DFT results

Mg2CdAs2 (I4_1/acd) by r2SCAN meta-GGA → largest eigenvalue of κ_lat (r2SCAN, phonon BTE, T = 300 K) 1.30 W/m·K
Li6TeO6 (R-3) by r2SCAN meta-GGA → largest eigenvalue of κ_lat (r2SCAN, phonon BTE, T = 300 K) 4.24 W/m·K
CuMg2GaSe4 (I-4), temperature: 300, grain: 20 by r2SCAN meta-GGA → largest eigenvalue of κ_lat (r2SCAN, phonon BTE, T = 300 K) 6.50 W/m·K, r2SCAN-BTE orientationally averaged lattice thermal conductivity at 300 K in the isotopically pure limit 6.60 W/m·K, 4-phonon to total scattering rate ratio for heat-carrying modes (phonon BTE, r2SCAN, 300 K) 16.0 %, cutoff MFP giving half of the total lattice thermal conductivity at 300 K by the BTE with the r2SCAN meta-GGA 125.5 nm, lattice contribution to the thermal conductivity along a at 300 K (Boltzmann transport, r2SCAN functional) 6.50 W/m·K, component of the lattice thermal conductivity tensor along b at 300 K (DFT-r2SCAN, BTE) 6.50 W/m·K
2H-SiC (P63mc), temperature: 300, grain: 20 by r2SCAN meta-GGA → largest eigenvalue of κ_lat (r2SCAN, phonon BTE, T = 300 K) 501.66 W/m·K, r2SCAN-BTE orientationally averaged lattice thermal conductivity at 300 K in the isotopically pure limit 537.85 W/m·K, 4-phonon to total scattering rate ratio for heat-carrying modes (phonon BTE, r2SCAN, 300 K) 1.2 %, cutoff MFP giving half of the total lattice thermal conductivity at 300 K by the BTE with the r2SCAN meta-GGA 954.0 nm, lattice contribution to the thermal conductivity along a at 300 K (Boltzmann transport, r2SCAN functional) 501.66 W/m·K, component of the lattice thermal conductivity tensor along b at 300 K (DFT-r2SCAN, BTE) 501.66 W/m·K [measured: SiC (hexagonal α, P63mc): thermal conductivity = 490 W/(m K) (single crystal, in the basal plane, 298 K)]
Sr2Zr7O16 (R-3) by r2SCAN meta-GGA → largest eigenvalue of κ_lat (r2SCAN, phonon BTE, T = 300 K) 6.72 W/m·K
GaS2 (P-1) by r2SCAN+rVV10 → largest eigenvalue of κ_lat (r2SCAN, phonon BTE, T = 300 K) 11.43 W/m·K
Zr3SnO8 (P-43m) by r2SCAN meta-GGA → largest eigenvalue of κ_lat (r2SCAN, phonon BTE, T = 300 K) 4.03 W/m·K
β-NbON by r2SCAN meta-GGA → largest eigenvalue of κ_lat (r2SCAN, phonon BTE, T = 300 K) 20.49 W/m·K
Cu2ZnSiSe3S (Cm) by r2SCAN meta-GGA → largest eigenvalue of κ_lat (r2SCAN, phonon BTE, T = 300 K) 5.40 W/m·K
PtGe2O6 (P4_2/mnm), temperature: 300 by r2SCAN meta-GGA → largest eigenvalue of κ_lat (r2SCAN, phonon BTE, T = 300 K) 44.16 W/m·K, r2SCAN-BTE orientationally averaged lattice thermal conductivity at 300 K in the isotopically pure limit 37.13 W/m·K, 4-phonon to total scattering rate ratio for heat-carrying modes (phonon BTE, r2SCAN, 300 K) 3.6 %, cutoff MFP giving half of the total lattice thermal conductivity at 300 K by the BTE with the r2SCAN meta-GGA 90.9 nm, lattice contribution to the thermal conductivity along a at 300 K (Boltzmann transport, r2SCAN functional) 31.73 W/m·K, component of the lattice thermal conductivity tensor along b at 300 K (DFT-r2SCAN, BTE) 31.73 W/m·K
AgHg2AlTe4 (I-42m) by r2SCAN meta-GGA → largest eigenvalue of κ_lat (r2SCAN, phonon BTE, T = 300 K) 0.71 W/m·K
Zn2SiO4 (I-42d), temperature: 300 by r2SCAN meta-GGA → largest eigenvalue of κ_lat (r2SCAN, phonon BTE, T = 300 K) 11.02 W/m·K, r2SCAN-BTE orientationally averaged lattice thermal conductivity at 300 K in the isotopically pure limit 10.75 W/m·K, 4-phonon to total scattering rate ratio for heat-carrying modes (phonon BTE, r2SCAN, 300 K) 6.2 %, cutoff MFP giving half of the total lattice thermal conductivity at 300 K by the BTE with the r2SCAN meta-GGA 81.0 nm, lattice contribution to the thermal conductivity along a at 300 K (Boltzmann transport, r2SCAN functional) 10.22 W/m·K, component of the lattice thermal conductivity tensor along b at 300 K (DFT-r2SCAN, BTE) 10.22 W/m·K